SCAN run on tetragonal RuCoNi (I4mm, No. 107) (remark: doubtful; another spin order may be lower) finished: total magnetic moment per formula unit = 2.77 μB
HSE06+D3 run on wurtzite HgSe (P6_3mc, No. 186) finished: net magnetic moment = 0.00 μB/formula unit
MS0 run on rutile NiO2 finished: total spin moment per formula unit = 0.02 μB
r2SCAN run on trigonal Co3Ni2Cu (P3m1, No. 156) (remark: another spin order may be lower) finished: magnetic moment = 6.64 μB/formula unit
r2SCAN run on cubic MnRhPt6 (Fm-3m, No. 225) finished: M_tot per f.u. = 0.00 Bohr magnetons
r2SCAN+U run on triclinic Na2CoSi4O10 (P-1, No. 2) finished: magnetic moment = 3.00 μB/formula unit
r2SCAN run on hexagonal Na3Sc2Pb3 (P6_3/mcm, No. 193) (remark: the magnetic order is undecided) finished: magnetic moment = 0.45 μB/formula unit
r2SCAN run on cubic MgNi6CdN2 (Fm-3m, No. 225) finished: total spin moment per formula unit = 0.00 μB
r2SCAN run on triclinic BaTi6O13 (P-1, No. 2) finished: magnetic moment = 0.00 μB/formula unit
r2SCAN run on orthorhombic Rb3Li2F6 (Fmmm, No. 69) finished: total spin moment per formula unit = 1.00 μB
r2SCAN run on monoclinic Sr4Ru4O11 (Pm, No. 6) finished: magnetic moment = 8.05 μB/formula unit
r2SCAN+U run on triclinic CoVMoO7 (P-1, No. 2) finished: total spin moment per formula unit = 0.00 μB